Calculated properties

Within r²SCAN+rVV10, La8SnSb3Te4 in R-3m is found to have a bare conduction-electron plasma energy E_p of 3.50 eV, a first (lowest) plasmon energy of 1.00 eV, an optical transparency window width ΔE above the plasmon of 0.06 eV, a fraction of incident sunlight absorbed by an opaque specimen of 65 %, a visible transmittance T_vis at a film thickness of 10 nm of 45 % and a hyperbolic bandwidth of 0.00 eV.